DFT results

1. orthorhombic RuSn4(110) surface (Ccce), 8.2 Å film: hybrid DFT (HSE06) vacuum work function 4.44 eV
2. cubic Mo3Ga(110)/cubic BaSnO3(110) contact: r²SCAN+rVV10 with HSE06 band edges (remark: this method failed a lab check: a barrier's change between two metals on one substrate) barrier height Φ_Bn -0.52 eV, barrier height Φ_Bp 3.10 eV
3. tetragonal CdGeAs2(110) deposited on orthorhombic BiInO3(100): r²SCAN+rVV10 with HSE06 band edges VBO (CdGeAs2 relative to BiInO3) 1.89 eV
4. PdSbAs (P213): DFT (r2SCAN) absolute value of the nuclear quadrupole coupling constant of arsenic 24.6 MHz, highest pure quadrupole resonance frequency of arsenic 12.3 MHz
5. monoclinic C8H6Br2HgN4 (P21/c), valence-band holes: HSE06+SOC Seebeck coefficient at 900 K and a carrier concentration of 1e+18 cm⁻³ 709 uV/K, Seebeck coefficient at 900 K and a carrier concentration of 1e+19 cm⁻³ 511 uV/K, Seebeck coefficient at 900 K and a carrier concentration of 1e+20 cm⁻³ 314 uV/K, Seebeck coefficient at 900 K and a carrier concentration of 1e+21 cm⁻³ 129 uV/K
6. stephanite (Ag5SbS4), H in an interstitial position: r²SCAN with HSE06 band edges trap level E_t − E_v (+/-) 1.24 eV, trap depth E_c − E_t (+/-) 0.32 eV
7. tetragonal Ti8Si (I4/mmm): DFT (r2SCAN) volume-normalized absorption cross section of a small nanosphere in water (400–700 nm) 14 μm²/μm³, volume-normalized absorption cross section of a small nanosphere in water (700–1350 nm) 5.0 μm²/μm³
8. monoclinic Mg3InGa (P21/m): DFT (r2SCAN) Im ε_inter at ħω = 3 eV 5.9, Im ε_inter at ħω = 5 eV 1.1
9. CdZn3Te4 (P-43m): DFT (r2SCAN) formation enthalpy -0.55 eV per atom
10. Sr6Se5S (C2/m), (10-1) surface, ending in Sr6Se5S over Sr6Se5S, from the bulk band edges: r²SCAN+rVV10 E_vac − E_VBM 4.79 eV
11. orthorhombic Ba3HfF10 (Cmcm), H in an interstitial position, in the growth that favours it most: r²SCAN with HSE06 band edges charge-state +1 formation energy (E_F at the VB maximum) -3.71 eV, charge-state 0 formation energy (E_F at the VB maximum) 3.06 eV, charge-state -1 formation energy (E_F at the VB maximum) 7.99 eV
12. tetragonal LaPtAgAl2 (P4/nmm): PBEsol+SOC superconducting pairing gap 0.13 meV, London penetration length 61 nm, ξ 470 nm, electronic specific heat coefficient γ including electron-phonon enhancement 11 mJ/(K² mol of formula units), electronic density of states N(E_F) for both spin directions 0.61 per eV per atom, plasma energy ħω_p 4.0 eV
13. CNAS (Ca3Al3NbSi2O14): DFT (r2SCAN) pressure coefficient of the highest-frequency mode 3.6 cm-1/GPa, −∂ln ν/∂ln V for the topmost phonon mode 0.40, minimum mode Grüneisen parameter γ_min (ω ≥ 50 cm-1) -2.7, bulk modulus B 111 GPa
14. cubic HfNbCr4 (F-43m): TM electronic DOS in a window of about ±0.4 eV centered on the Fermi energy 0.736 states/eV per atom
15. SrSn3S4 (R-3m): DFT (PBEsol) bulk modulus K 59 GPa
16. cubic V6AuAl (Pm-3): DFT (r2SCAN) first-neighbor distance r(V–V) 2.41 angstrom, shortest V–Al distance 2.71 angstrom, shortest V–Au distance 2.72 angstrom